{"compound": "CoK3O2", "space_group": "Pnma", "method": "r²SCAN", "band gap pressure coefficient [meV/GPa]": 71.7, "calculated hydrostatic deformation potential of the gap (dE_g/dlnV) [eV]": -2.10, "calculated a_V (lowest direct gap) [eV]": -2.11, "d(log moment)/d(log volume)": 0.06, "incompressibility K [GPa]": 29.2}
{"compound": "GaCuSeS", "space_group": "Cc", "method": "r²SCAN", "band gap pressure coefficient [meV/GPa]": 63.3, "calculated hydrostatic deformation potential of the gap (dE_g/dlnV) [eV]": -4.89, "calculated a_V (lowest direct gap) [eV]": -4.89, "incompressibility K [GPa]": 77.2}
{"compound": "β-Na2S2", "space_group": "P63/mmc", "method": "r²SCAN", "band gap pressure coefficient [meV/GPa]": 25.3, "calculated hydrostatic deformation potential of the gap (dE_g/dlnV) [eV]": -0.71, "calculated a_V (lowest direct gap) [eV]": -0.71, "incompressibility K [GPa]": 27.8}
{"compound": "Ac2O2Se", "space_group": "P-3m1", "method": "r²SCAN", "band gap pressure coefficient [meV/GPa]": 40.8, "calculated hydrostatic deformation potential of the gap (dE_g/dlnV) [eV]": -3.62, "calculated a_V (lowest direct gap) [eV]": -3.91, "incompressibility K [GPa]": 88.6}
{"compound": "TaRuMgO6", "space_group": "P42nm", "method": "r²SCAN", "band gap pressure coefficient [meV/GPa]": -5.8, "calculated hydrostatic deformation potential of the gap (dE_g/dlnV) [eV]": 1.13, "calculated a_V (lowest direct gap) [eV]": 0.57, "d(log moment)/d(log volume)": 0.09, "incompressibility K [GPa]": 195}
{"compound": "PrRbTe4", "space_group": "P4/nbm", "method": "r2SCAN+rVV10", "remark": "4f levels left out", "band gap pressure coefficient [meV/GPa]": -22.4, "calculated hydrostatic deformation potential of the gap (dE_g/dlnV) [eV]": 0.61, "calculated a_V (lowest direct gap) [eV]": 1.49, "incompressibility K [GPa]": 27.4}
{"compound": "BaLaCrTiO6", "space_group": "F-43m", "method": "r2SCAN+U", "band gap pressure coefficient [meV/GPa]": -13.6, "calculated hydrostatic deformation potential of the gap (dE_g/dlnV) [eV]": 2.56, "calculated a_V (lowest direct gap) [eV]": 2.09, "d(log moment)/d(log volume)": 0.22, "incompressibility K [GPa]": 188}
{"compound": "HfCa2O4", "space_group": "Pbca", "method": "r²SCAN", "band gap pressure coefficient [meV/GPa]": 12.0, "calculated hydrostatic deformation potential of the gap (dE_g/dlnV) [eV]": -1.64, "calculated a_V (lowest direct gap) [eV]": -1.56, "incompressibility K [GPa]": 136}
{"compound": "CaGeP2O8", "space_group": "C2/m", "method": "r²SCAN", "band gap pressure coefficient [meV/GPa]": 75.7, "calculated hydrostatic deformation potential of the gap (dE_g/dlnV) [eV]": -6.14, "calculated a_V (lowest direct gap) [eV]": -4.01, "incompressibility K [GPa]": 81.1}
{"compound": "Mg2Mo3O8", "space_group": "P63mc", "method": "r2SCAN+U", "band gap pressure coefficient [meV/GPa]": 2.5, "calculated hydrostatic deformation potential of the gap (dE_g/dlnV) [eV]": -0.43, "calculated a_V (lowest direct gap) [eV]": -0.44, "incompressibility K [GPa]": 175}
{"compound": "Fe2SrO4", "space_group": "P21/c", "method": "r2SCAN+U", "band gap pressure coefficient [meV/GPa]": -6.8, "calculated hydrostatic deformation potential of the gap (dE_g/dlnV) [eV]": 0.55, "calculated a_V (lowest direct gap) [eV]": 0.39, "d(log moment)/d(log volume)": 0.08, "incompressibility K [GPa]": 80.5}
{"compound": "cubic K2TeBr6", "space_group": "Fm-3m", "method": "r2SCAN+rVV10", "band gap pressure coefficient [meV/GPa]": -131, "calculated hydrostatic deformation potential of the gap (dE_g/dlnV) [eV]": 2.26, "calculated a_V (lowest direct gap) [eV]": 1.15, "incompressibility K [GPa]": 17.3}
{"compound": "Be2Ge2As3P", "space_group": "C2", "method": "r²SCAN", "band gap pressure coefficient [meV/GPa]": -18.3, "calculated hydrostatic deformation potential of the gap (dE_g/dlnV) [eV]": 1.47, "calculated a_V (lowest direct gap) [eV]": 1.84, "incompressibility K [GPa]": 80.3}
{"compound": "NbTi4La3Ba3O18", "space_group": "R3m", "method": "r²SCAN", "band gap pressure coefficient [meV/GPa]": 4.2, "calculated hydrostatic deformation potential of the gap (dE_g/dlnV) [eV]": -0.63, "calculated a_V (lowest direct gap) [eV]": -0.59, "incompressibility K [GPa]": 152}
{"compound": "VS2", "space_group": "Fmm2", "method": "r2SCAN+rVV10", "band gap pressure coefficient [meV/GPa]": -101, "calculated hydrostatic deformation potential of the gap (dE_g/dlnV) [eV]": 3.32, "calculated a_V (lowest direct gap) [eV]": -0.66, "d(log moment)/d(log volume)": 0.38, "incompressibility K [GPa]": 33.0}
{"compound": "Li2Ti2P3O12", "space_group": "Pbcn", "method": "r2SCAN+U", "band gap pressure coefficient [meV/GPa]": 1.1, "calculated hydrostatic deformation potential of the gap (dE_g/dlnV) [eV]": -0.14, "calculated a_V (lowest direct gap) [eV]": -0.14, "d(log moment)/d(log volume)": 0.40, "incompressibility K [GPa]": 121}
{"compound": "cesium hexafluoromanganate(IV) (Cs2MnF6)", "space_group": "Fm-3m", "method": "r2SCAN+U", "band gap pressure coefficient [meV/GPa]": -53.0, "calculated hydrostatic deformation potential of the gap (dE_g/dlnV) [eV]": 1.00, "calculated a_V (lowest direct gap) [eV]": 0.21, "d(log moment)/d(log volume)": 0.02, "incompressibility K [GPa]": 18.8}
{"compound": "Rb3GePSe7", "space_group": "P-1", "method": "r2SCAN+rVV10", "band gap pressure coefficient [meV/GPa]": -39.5, "calculated hydrostatic deformation potential of the gap (dE_g/dlnV) [eV]": 0.63, "calculated a_V (lowest direct gap) [eV]": 0.63, "incompressibility K [GPa]": 16.0}
{"compound": "magnesium fluoride (MgF2)", "space_group": "I41/amd", "method": "r²SCAN", "band gap pressure coefficient [meV/GPa]": 70.7, "calculated hydrostatic deformation potential of the gap (dE_g/dlnV) [eV]": -5.35, "calculated a_V (lowest direct gap) [eV]": -6.06, "incompressibility K [GPa]": 75.6, "experiment": "MgF2 (rutile, P42/mnm): bulk modulus = 99.63 GPa (single crystal, 298 K, isothermal, Hill average from single-crystal constants, ultrasonic pulse)"}
{"compound": "HgMg3S4", "space_group": "Pmn21", "method": "r²SCAN", "band gap pressure coefficient [meV/GPa]": 61.5, "calculated hydrostatic deformation potential of the gap (dE_g/dlnV) [eV]": -3.64, "calculated a_V (lowest direct gap) [eV]": -3.64, "incompressibility K [GPa]": 59.3}
{"compound": "CaSb2Te4", "space_group": "R-3m", "method": "r2SCAN+rVV10", "band gap pressure coefficient [meV/GPa]": -128, "calculated hydrostatic deformation potential of the gap (dE_g/dlnV) [eV]": 3.87, "calculated a_V (lowest direct gap) [eV]": 3.87, "incompressibility K [GPa]": 30.3}
{"compound": "LaCs3Br6", "space_group": "C2/c", "method": "r2SCAN+rVV10", "band gap pressure coefficient [meV/GPa]": -39.6, "calculated hydrostatic deformation potential of the gap (dE_g/dlnV) [eV]": 0.58, "calculated a_V (lowest direct gap) [eV]": 0.54, "incompressibility K [GPa]": 14.7}
{"compound": "Mn6Sr12O23", "space_group": "P-1", "method": "r2SCAN+U", "band gap pressure coefficient [meV/GPa]": 21.8, "calculated hydrostatic deformation potential of the gap (dE_g/dlnV) [eV]": -2.74, "d(log moment)/d(log volume)": 0.35, "incompressibility K [GPa]": 126}
{"compound": "Li2CrTc3O8", "space_group": "R3m", "method": "r2SCAN+U", "band gap pressure coefficient [meV/GPa]": -3.9, "calculated hydrostatic deformation potential of the gap (dE_g/dlnV) [eV]": 0.64, "calculated a_V (lowest direct gap) [eV]": 0.39, "d(log moment)/d(log volume)": 0.10, "incompressibility K [GPa]": 165}